At the r2SCAN+U level, Fe₃Cr₂P₆TeO₂₄ (R3, #146) shows a formation energy relative to the convex hull of 87 meV/atom, a crystal density of 3.78 g/cc and a spin-orbit-corrected formation energy per atom of -2.145 eV per atom.
According to r²SCAN, Y3In2Ga3O12 (Ia-3d) has a formation energy relative to the convex hull of 0.0 meV/atom, an atomization energy per atom of 5.73 eV per atom and a crystal density of 5.98 g/cc.
At the r²SCAN level, CeCuOS (P4/nmm, #129) shows a formation energy relative to the convex hull of 47 meV/atom, an atomization energy per atom of 5.63 eV per atom and a crystal density of 6.36 g/cc.
At the r²SCAN level, calcium gallate (Pbcm, #57) shows a formation energy relative to the convex hull of 77 meV/atom, an atomization energy per atom of 5.11 eV per atom and a crystal density of 4.91 g/cc.
At the r2SCAN+rVV10 level, Na₂Pb₂InBr₇ (Imm2, #44) shows a formation energy relative to the convex hull of 73 meV/atom, an atomization energy per atom of 2.97 eV per atom, a crystal density of 4.54 g/cc and a spin-orbit-corrected formation energy per atom of -1.136 eV per atom.
According to r2SCAN+rVV10, K₂NaGaP₂ (Ibam, #72) has a formation energy relative to the convex hull of 0.0 meV/atom, an atomization energy per atom of 2.79 eV per atom and a crystal density of 2.59 g/cc. As measured, K2NaGaP2 (Ibam) has a density of 2.521 g/cm³ (orthorhombic, X-ray density).
According to r2SCAN+rVV10, TlCl (Cmcm) has a formation energy relative to the convex hull of 14 meV/atom, an atomization energy per atom of 3.03 eV per atom, a crystal density of 6.78 g/cc and a spin-orbit-corrected formation energy per atom of -1.115 eV per atom. In experiments on TlCl (Pm-3m), the cohesive energy is 2.6 eV per atom and the formation enthalpy is -49.37 kcal/mol (298 K). In experiments on TlCl (cubic, Pm-3m), the density is 7 g/cm³ (293 K).
At the r2SCAN+rVV10 level, KHgF (P4/nmm) shows a formation energy relative to the convex hull of 107 meV/atom, an atomization energy per atom of 2.72 eV per atom, a crystal density of 6.22 g/cc and a spin-orbit-corrected formation energy per atom of -1.850 eV per atom.
According to r2SCAN+rVV10, Te₂Se (R3m, #160) has a formation energy relative to the convex hull of 61 meV/atom, an atomization energy per atom of 2.53 eV per atom, a crystal density of 5.98 g/cc and a spin-orbit-corrected formation energy per atom of 0.052 eV per atom.
According to r2SCAN+rVV10, Rb₃Ho₂YS₆ (C2/m, #12) (remark: 4f levels left out) has a formation energy relative to the convex hull of 0.0 meV/atom and a crystal density of 4.50 g/cc.
At the r2SCAN+rVV10 level, Tl2ReBr6 (P-1) shows a formation energy relative to the convex hull of 26 meV/atom, an atomization energy per atom of 3.10 eV per atom, a crystal density of 6.56 g/cc and a spin-orbit-corrected formation energy per atom of -0.648 eV per atom.
According to r2SCAN+U+rVV10, Li₂Mn₃I₈ (R3̄m, #166) has a formation energy relative to the convex hull of 52 meV/atom, a crystal density of 4.52 g/cc and a spin-orbit-corrected formation energy per atom of -0.939 eV per atom.
According to r2SCAN+rVV10, C₄H₁₀N₁₀O₈P₂Zn₃ (C2/c, #15) has a formation energy relative to the convex hull of 44 meV/atom, an atomization energy per atom of 4.59 eV per atom and a crystal density of 2.73 g/cc.
According to r2SCAN+rVV10, C11H8AuCl2N (Cc) has a formation energy relative to the convex hull of 229 meV/atom, an atomization energy per atom of 5.04 eV per atom, a crystal density of 2.71 g/cc and a spin-orbit-corrected formation energy per atom of -0.056 eV per atom.
According to r2SCAN+U, LiCuP3O9 (P212121) has a formation energy relative to the convex hull of 0.0 meV/atom and a crystal density of 3.31 g/cc.
According to r2SCAN+U, UCm3O7 (Cmcm) has a formation energy relative to the convex hull of 0.0 meV/atom, a crystal density of 10.8 g/cc and a net magnetic moment of 0.00 μB per formula unit.